Simulation summary

At the HSE06 level, enargite-type Cu₃PS₄ (temperature: 300) shows a mean phonon thermal conductivity κph at 300 K for isotopically pure material (Boltzmann transport, HSE06) of 3.45 W/m-K, a τ_4ph⁻¹/τ_tot⁻¹ for heat-carrying phonons at T = 300 K (HSE06, Boltzmann equation) of 16.1 % and a phonon MFP at 50% of cumulative κL at 300 K from the HSE06 Boltzmann transport equation of 111.7 nm.